CdInAlS₄ (I-4), temperature: 300 / HSE06 / κph at 300 K along the most thermally conductive direction, from the BTE at the HSE06 level 7.85 W m-1 K-1 / isotropic average of κl at 300 K in the absence of isotopic disorder (HSE06 Boltzmann transport calculation) 7.33 W m-1 K-1 / relative weight of the four-phonon channel in the scattering of phonons that carry heat, from HSE06-based Boltzmann transport at 300 K 14.2 % / HSE06 BTE mean free path Λ50 at 50% thermal conductivity accumulation at 300 K 150.1 nm / lattice contribution to the a-axis thermal conductivity at 300 K (HSE06 + BTE) 6.90 W m-1 K-1 / HSE06-BTE κl ∥ b at 300 K 6.90 W m-1 K-1
Cu₂GeTe₂S (Cmc2₁), temperature: 300 / HSE06 / κph at 300 K along the most thermally conductive direction, from the BTE at the HSE06 level 4.46 W m-1 K-1 / isotropic average of κl at 300 K in the absence of isotopic disorder (HSE06 Boltzmann transport calculation) 4.07 W m-1 K-1 / relative weight of the four-phonon channel in the scattering of phonons that carry heat, from HSE06-based Boltzmann transport at 300 K 12.4 % / HSE06 BTE mean free path Λ50 at 50% thermal conductivity accumulation at 300 K 116.5 nm / lattice contribution to the a-axis thermal conductivity at 300 K (HSE06 + BTE) 3.67 W m-1 K-1 / HSE06-BTE κl ∥ b at 300 K 3.95 W m-1 K-1
ordered Mg₀.₈Cd₀.₂Se (R3m) / HSE06 / κph at 300 K along the most thermally conductive direction, from the BTE at the HSE06 level 11.95 W m-1 K-1 / ΔκL/κL from natural to isotopically pure composition (HSE06, 300 K) 5.9 %
Zn₂AlO₂N (Cmc2₁) / HSE06 / κph at 300 K along the most thermally conductive direction, from the BTE at the HSE06 level 26.83 W m-1 K-1